DFT results

When CoAlTeO6 (#15) is calculated with r2SCAN+U, the electric field gradient (EFG) Vzz at cobalt nuclei is 20.8 ×10²¹ V/m², the cobalt electric field gradient (EFG) asymmetry parameter is 0.07, the Co quadrupolar coupling magnitude is 212 MHz, the highest zero-field quadrupole resonance frequency of the Co nuclei is 45.3 MHz, the electric field gradient (EFG) Vzz at aluminum nuclei is 0.68 ×10²¹ V/m² and the aluminum electric field gradient (EFG) asymmetry parameter is 0.60.

When Ba2Eu3Si7 (#189) is calculated with r²SCAN, the electric field gradient (EFG) Vzz at barium nuclei is -3.49 ×10²¹ V/m², the barium electric field gradient (EFG) asymmetry parameter is 0.00, the Ba quadrupolar coupling magnitude is 19.9 MHz, the highest zero-field quadrupole resonance frequency of the Ba nuclei is 9.97 MHz, the electric field gradient (EFG) Vzz at europium nuclei is 3.20 ×10²¹ V/m² and the europium electric field gradient (EFG) asymmetry parameter is 0.20.

We ran r²SCAN on Au3In2Sb2 (#12) and found that its electric field gradient (EFG) Vzz at indium nuclei is 11.5 ×10²¹ V/m², its indium electric field gradient (EFG) asymmetry parameter is 0.48, its In quadrupolar coupling magnitude is 214 MHz, its highest zero-field quadrupole resonance frequency of the In nuclei is 35.0 MHz, its electric field gradient (EFG) Vzz at antimony nuclei is 11.4 ×10²¹ V/m² and its antimony electric field gradient (EFG) asymmetry parameter is 0.55.

We ran r²SCAN on Cs3Rb4AgF8 (#12) and found that its electric field gradient (EFG) Vzz at silver nuclei is 11.9 ×10²¹ V/m² and its silver electric field gradient (EFG) asymmetry parameter is 0.10.